Calculated properties

compound; symmetry; functional; calculated E_gap [eV]
HgP2; P-3m1; GW (G0W0 from HSE06); 0.52